formula	space group	theory	result
NiCu₂Al	P2/m, no. 10	DFT (LDA)	unit-cell volume (Z = 1) 45.19 Å³; volume per atom 11.30 Å³
In₂S₃	R3̄m, no. 166	r²SCAN+D3(BJ)	unit-cell volume (hexagonal axes, Z = 3) 335.9 Å³
MoWPt₄	Pmmn, no. 59	PET-OMat-S (machine-learned potential)	unit-cell volume 184.9 Å³; number of formula units Z 2
Pb2InCl5	I4/mcm	r²SCAN+rVV10	unit-cell volume 861.1 Å³; number of atoms in the cell 32
BaAlRhO₄	P2₁/m, no. 11	DFT (r2SCAN)	unit-cell volume 187.3 Å³; number of atoms in the cell 14
Ag2Au3Ge	Cmmm	DFT (r2SCAN)	unit-cell volume (Z = 2) 212.0 Å³
Ba5RhP	P21/m	r²SCAN+rVV10	unit-cell volume 625.5 Å³; number of formula units Z 2
Pt2Sn	I4/mmm	r²SCAN+rVV10	unit-cell volume 114.3 Å³; number of formula units Z 2